Computed values

Task: estimate the r2SCAN result for Os₃Ni₂Hf₃B₂ (space group #26).
Answer: volumetric mass density 15.36 g cm⁻³, E_compound − E_competing phases 18 meV per atom, cohesive energy E_c 7.16 eV/atom and DOS at E_F 0.33 per eV per atom

Task: estimate the r2SCAN result for LuOCl (space group #166).
Answer: volumetric mass density 6.65 g cm⁻³, E_compound − E_competing phases -94 meV per atom and cohesive energy E_c 6.21 eV/atom

Task: estimate the PBEsol result for Zr3AlN (space group Cmcm) (-1% biaxial strain in the (001) plane).
Answer: electronic DOS in a window of about ±0.2 eV centered on the Fermi energy 0.605 states/eV per atom

Q: What does r²SCAN+rVV10 give for Bi3O2S2Cl (space group P4/nmm)?
A: The computed electronic band gap is 1.09 eV.